First-principles data

Ca₂MgSe₃ in P3̄m1; PBEsol; calculated energy gap: 2.05 eV
Fe₁₁Si₅ in Pm3̄m, Au_Si center (site 2 of 3), 1 in 10; PBEsol+DMFT; highest long-lived on-site d-electron moment in the paramagnetic (PM) phase: 2.410 μ_B; largest instantaneous d-electron local moment: 2.658 μ_B
Np2O2S in P-3m1; r²SCAN; effective mass of holes in the a–b plane: 7.0 m0; hole eff. mass (c direction): 12 m0
BaIrGe2 in R-3m; WC; density of electronic states g(E) within roughly 0.2 eV on either side of the Fermi level: 0.610 states/eV per atom; average electron speed at the Fermi level: 4.113 10⁵ m/s
LaZnO2F in Pnma; HSE06; ΔEf: -2.83 eV/atom
NaAlSi in P4/nmm; r²SCAN; maximum phonon energy: 52 meV
ScAl4Sb4P in I-4; r²SCAN; transverse sound velocity vt of the polycrystalline aggregate: 2.389 km s⁻¹; θD from the mean sound velocity: 260.9 K
Ta₂Nb₃Mo₂ in R3̄m; r²SCAN; plasma frequency ωp: 6.5 eV; root-mean-square Fermi velocity: 0.54 ×10⁶ m/s; spin-summed Fermi-level DOS: 0.96 per eV per atom; Eliashberg coupling constant λ: 0.66; transport electron-phonon coupling constant: 0.60; λtr-weighted median phonon energy: 19 meV
Mg₂Ag₂Zn in C2/m; r²SCAN; number of electrons in occupied 4d states per Ag atom: 9.9; DOS-weighted average of E − EF over occupied Ag 4d states: -5.39 eV; number of electrons in occupied 3d states per Zn atom: 10; DOS-weighted average of E − EF over occupied Zn 3d states: -7.69 eV
BaIn in Cmcm; r2SCAN + SOC (remark: The undoped crystal's own electrons and holes change the coefficient by 10 μV/K or more up to 10²¹ per cm³ at 300 K, up to 10²¹ at 600 K and up to 10²¹ at 900 K, and the second set's often at heavier doping and lower temperature too. Those values, of which some even have their sign reversed, hang on the overlap, and on giving electrons and holes the same relaxation time. r2SCAN can close a real gap. HSE06 gives these bands no gap); intrinsic Seebeck coefficient along the c axis at room temperature: 0 uV/K; intrinsic Seebeck coefficient along the c axis at 600 K: -6 uV/K; intrinsic Seebeck coefficient along the c axis at 900 K: -14 uV/K
Ni5GaP2 in Immm; r²SCAN; reflectivity for light of wavelength 450 nm: 44 %; reflectivity for light of wavelength 550 nm: 53 %; reflectivity for light of wavelength 633 nm: 60 %; reflectivity for light of wavelength 650 nm: 61 %
Pb₃MgSnTe₅ in R3m; PBEsol; lowest optical phonon frequency at Γ (imaginary shown as negative): 33.50 cm^-1
C₄H₆CuN₈ in P2₁/c; r2SCAN+rVV10; Cu magnetic moment: 0.67 μ_B
La₂NiSi in R3m; r²SCAN; reflectivity for light of wavelength 450 nm: 49 %; reflectivity for light of wavelength 550 nm: 47 %; reflectivity for light of wavelength 633 nm: 47 %; reflectivity for light of wavelength 650 nm: 47 %
BaBiAlS4 in P21/m, electrons; r2SCAN + SOC; Seebeck coefficient at room temperature and a carrier concentration of 1e+18 cm⁻³: -674 uV/K; Seebeck coefficient at room temperature and a carrier concentration of 1e+19 cm⁻³: -476 uV/K; Seebeck coefficient at room temperature and a carrier concentration of 1e+20 cm⁻³: -284 uV/K; Seebeck coefficient at room temperature and a carrier concentration of 1e+21 cm⁻³: -104 uV/K
PuRu₂Si₂ in I4/mmm; r²SCAN; electronic density of states N(EF) with SO coupling: 0.66 per eV per atom
CrU₂S₆ in P2₁/c; r²SCAN; absolute value of the spin moment μS at the Cr site (SOC included): 2.57 μ_B; absolute value of the spin moment μS at the U site (SOC included): 1.53 μ_B; net spin magnetisation including spin-orbit coupling: 5.77 μB per formula unit
Sr2GeSe2S2 in Ama2; r2SCAN+rVV10 and r2SCAN; frequency ω of the strongest infrared-active mode: 239 cm^-1; maximum IR mode intensity: 298 km/mol; total infrared intensity: 1781 km/mol; max. polar LO freq.: 392 cm^-1
Rb₃VOF₅ in I4mm; r2SCAN+U; dNN(V–O): 1.65 angstrom; dNN(V–F): 1.93 angstrom; dNN(Rb–F): 2.59 angstrom
SrCu₂Zn₄ in I4/mmm; r²SCAN; Fermi-level DOS projected onto Sr 4d orbitals (per eV per Sr atom): 0.56; Fermi-level DOS projected onto Cu 3d orbitals (per eV per Cu atom): 0.082; Fermi-level DOS projected onto Zn 3d orbitals (per eV per Zn atom): 0.006
Na₂AgZrF₈ in Cmmm; r²SCAN; hole effective mass along a: 14 m0
RhAs₂ in P2₁/c, Sn_As center, site 4e at 0.34 0.63 0.13; HSE06; (-/0) level relative to the valence band maximum: 0.00 eV; (-/0) level's depth below the conduction band minimum: 0.72 eV
MnNi₂Au in I4/mmm; r2SCAN + SOC; spin-only magnetisation: 1.08 T
La₅Sb₄S in R3̄m; r²SCAN; bulk modulus K: 59 GPa